Computed values

crystal & space group & method & deformation potential constant E$_1$ for electrons [eV] \\
\hline
CdZn$_2$Te$_3$ & Cc & strained cells' levels (r2SCAN, without spin-orbit coupling) & 6.6 \\
Cu$_2$MgGeTe$_4$ & I$\bar{4}$2m & strained cells' levels (r2SCAN, without spin-orbit coupling) & 3.5 \\
CuAu2TaTe4 & P-42c & strained cells' levels (r2SCAN, without spin-orbit coupling) & 2.1 \\